DFT results

RuRhCa<sub>2</sub>O<sub>6</sub> (P2<sub>1</sub>/c); r²SCAN; K<sub>0</sub> 186 GPa
Fe<sub>2</sub>GaO<sub>5</sub>B (Pbam); r2SCAN+U; K<sub>0</sub> 177 GPa
Nb<sub>3</sub>WC<sub>3</sub> (R3m); MACE-MPA-0 (machine-learned potential); K<sub>0</sub> 272 GPa
Al4NP3 (Cm); GFN1-xTB (tight binding); K<sub>0</sub> 72 GPa
Fe<sub>8</sub>HfSi<sub>4</sub> (Immm); r²SCAN; K<sub>0</sub> 168 GPa
LiGdCl4 (I41/a); r2SCAN+rVV10; K<sub>0</sub> 45 GPa
C6H12AgN2O8 (P-1); r2SCAN+D3(BJ); K<sub>0</sub> 18 GPa
InSbF4 (P21/c); r2SCAN+rVV10; K<sub>0</sub> 18 GPa
Al<sub>5</sub>Ag<sub>5</sub>LaBa (Pmmm); r²SCAN; K<sub>0</sub> 79 GPa
KInBiH (P3m1); PET-OMat-S (machine-learned potential); K<sub>0</sub> 20 GPa
Ir<sub>3</sub>NiMn<sub>4</sub> (I4/mmm); GGA-PBEsol; K<sub>0</sub> 213 GPa
Mo<sub>15</sub>N<sub>16</sub> (Cm); r²SCAN; K<sub>0</sub> 321 GPa